Task: estimate the hybrid DFT (HSE06) result for Ag2CuPS4 (space group P-42m).
Answer: conventional cell volume (8 atoms) 163.5 Å³

Task: estimate the DFT (PBEsol) result for Zr2CoNiSb2 (space group P-4m2).
Answer: unit cell volume (6 atoms) 110.4 Å³

Task: estimate the PET-OMat-S (machine-learned potential) result for tetragonal SrCaB<sub>4</sub>C<sub>4</sub> (space group No. 97).
Answer: volume of the unit cell 228.1 Å³ and number of formula units Z 2

Q: What does DFT (r2SCAN) give for monoclinic ScMn<sub>2</sub>Si (space group No. 5)?
A: The conventional cell volume is 368.6 Å³ and the number of atoms in the cell is 24.